First-principles data

Compound, Case, Functional, Remark, Result
RuSb in contact with AlN (0001̄), -, r2SCAN with HSE06 band edges, this method failed its lab check, electron barrier 3.30 eV; hole barrier 2.30 eV
LaMg (100) [Pm3̄m] deposited on CdZnTe₂ (001) [P4̄m2] [zincblende (100)], -, r2SCAN+rVV10 with HSE06 band edges, this method failed a lab check: a barrier's change between two metals on one substrate, electron barrier 0.71 eV; hole barrier 0.82 eV
film of a-Al₀.₉Mg₀.₁O₁.₄₅ on GaN, -, r2SCAN with hybrid band edges, a learned potential made the glass; this method failed a lab check: barrier for electrons, electron barrier 2.352 eV
Pt₂Si in contact with CdSe (0001), -, r2SCAN with HSE06 band edges, this method failed a lab check: a barrier's change between two contacts on one III–V crystal; this method failed a lab check: a barrier's change between two nitrides or other such compounds on Si or Ge, electron barrier 0.11 eV; hole barrier 1.31 eV
Fm-3m PrH2(110) on I-42m Zr3GeO8(101), -, r2SCAN+rVV10 with HSE06 band edges, this method failed a lab check: a barrier's change between two metals on one substrate; 4f levels left out, electron barrier 0.97 eV; hole barrier 4.75 eV
film of a-Ga₀.₈Hf₀.₂O₁.₆ on Ge, -, r2SCAN with hybrid band edges, a learned potential made the glass; this method failed its lab check, electron barrier 0.815 eV; hole barrier 3.643 eV
P4/mmm FePt(100) on P63mc InN(10-10), -, r2SCAN+rVV10 with HSE06 band edges, this method failed a lab check: a barrier's change between two metals on one substrate, electron barrier -0.46 eV; hole barrier 1.15 eV
TiN (100) [Fm3̄m] deposited on CaCd₂Sb₂ (101̄1) [P3̄m1], -, r2SCAN+rVV10 with HSE06 band edges, this method failed a lab check: a barrier's change between two metals on one substrate, electron barrier 0.165 eV; hole barrier 0.414 eV
the interface of NiGe(001) on Ge(001), -, DFT (r2SCAN), an idealized interface; this method failed its lab check, electron barrier 0.38 eV; hole barrier -0.03 eV
monolayer SnS2 on TaN(110), -, r2SCAN+rVV10 with HSE06 band edges, "the sheet didn't stay whole; this method failed a lab check: a barrier's change between two contacts, against spectra", electron barrier 0.026 eV; hole barrier 2.437 eV
Ru₂Si in contact with Si (001), -, r2SCAN with HSE06 band edges, this method failed its lab check, electron barrier 0.69 eV; hole barrier 0.43 eV
Pm-3m TmTl(110) on P-3m1 SrZn2As2(0001), -, r2SCAN+rVV10 with HSE06 band edges, this method failed a lab check: a barrier's change between two metals on one substrate; 4f levels left out, electron barrier 0.710 eV; hole barrier 0.377 eV
PdAs2 on Si(001), -, r2SCAN with HSE06 band edges, this method failed its lab check, electron barrier 0.64 eV; hole barrier 0.47 eV
ScSb (100) [Fm3̄m] deposited on HfO₂ (101̄) [P2₁/c], -, r2SCAN+rVV10 with HSE06 band edges, this method failed a lab check: a barrier's change between two metals on one substrate, electron barrier 1.84 eV; hole barrier 3.83 eV
Hf₂Au in contact with AlSb (001), -, r2SCAN with HSE06 band edges, this method failed its lab check, electron barrier 0.88 eV; hole barrier 0.69 eV
Gd in contact with ZnS (110), -, r2SCAN with HSE06 band edges, this method failed a lab check: a barrier's change between two contacts on one III–V crystal; this method failed a lab check: a barrier's change between two nitrides or other such compounds on Si or Ge; 4f levels left out, electron barrier 0.65 eV; hole barrier 2.71 eV
Zr₃In in contact with CdSe (0001̄), -, r2SCAN with HSE06 band edges, this method failed its lab check, electron barrier 0.20 eV; hole barrier 1.21 eV
PtSn₂ in contact with AlSb (001), -, r2SCAN with HSE06 band edges, this method failed its lab check, electron barrier 0.80 eV; hole barrier 0.78 eV
Nb₃B₄ (101) [Immm] deposited on La₂O₂Se (0001) [P3̄m1], -, r2SCAN+rVV10 with HSE06 band edges, this method failed a lab check: a barrier's change between two metals on one substrate, electron barrier 1.15 eV; hole barrier 2.11 eV
Fe (110) on a NaF (110) substrate, -, r2SCAN+rVV10 with HSE06 band edges, -, electron barrier 2.77 eV
W (110) [Im3̄m] deposited on Ca₃V₂O₈ (112̄) [C2/m], -, r2SCAN+rVV10 with HSE06 band edges, this method failed a lab check: a barrier's change between two metals on one substrate, electron barrier 0.796 eV; hole barrier 4.21 eV
Ru (0001) on a Ca-terminated CaSnO₃ (010) substrate, -, r2SCAN+rVV10 with HSE06 band edges, -, electron barrier 0.61 eV
"TiSi on Si(001), with segregated Te", -, r2SCAN with HSE06 band edges, this method failed its lab check, electron barrier 0.29 eV; hole barrier 0.82 eV
Cu₆Sn₅ (100) [C2/c] deposited on BaTiO₃ (010) [Amm2], -, r2SCAN+rVV10 with HSE06 band edges, this method failed a lab check: a barrier's change between two metals on one substrate, electron barrier 0.17 eV; hole barrier 3.35 eV
AuZn in contact with β-Ga₂O₃ (001), -, r2SCAN with HSE06 band edges, this method failed its lab check, electron barrier 1.23 eV; hole barrier 2.96 eV
ErSi in contact with β-Ga₂O₃ (100), -, r2SCAN with HSE06 band edges, this method failed its lab check; 4f levels left out, electron barrier 0.11 eV; hole barrier 4.08 eV
Ti3Au on Cd2SeTe(110), -, r2SCAN with HSE06 band edges, this method failed its lab check, electron barrier -0.44 eV; hole barrier 1.54 eV
Pd₂Ga in contact with Si (110), -, r2SCAN with HSE06 band edges, this method failed its lab check, electron barrier 0.62 eV; hole barrier 0.50 eV
Ti₂AlC (0001) [P6₃/mmc] deposited on NiSi₃P₄ (102) [I4̄2m], -, r2SCAN+rVV10 with HSE06 band edges, this method failed a lab check: a barrier's change between two metals on one substrate, electron barrier 0.33 eV; hole barrier 0.58 eV
B in place of Si at the interface of CoSi2(110) on Si(110), 1.59×10¹⁴ per cm², hybrid DFT (HSE06), another sort of site lies lower; an idealized interface; the same calculation in r2SCAN failed its lab check, electron barrier 0.99 eV; hole barrier 0.16 eV
NiGe in contact with BeTe (110), -, r2SCAN with HSE06 band edges, this method failed a lab check: a barrier's change between two contacts on one III–V crystal; this method failed a lab check: a barrier's change between two nitrides or other such compounds on Si or Ge, electron barrier 1.76 eV; hole barrier 0.65 eV
monolayer WS2 on TiC(100), -, r2SCAN+rVV10 with HSE06 band edges, "this method failed a lab check: a barrier's change between two contacts, against spectra", electron barrier 0.777 eV; hole barrier 1.29 eV